DFT results

Within PET-OMAD-S (machine-learned potential), Pb3SiO8 in Immm is found to have a volume of the conventional unit cell of 300.4 Å³ and a number of formula units Z of 2.
Ga5AlSb4As2 in P1 was studied in PBEsol, where its volume of the conventional unit cell (12 atoms) equals 319.2 Å³.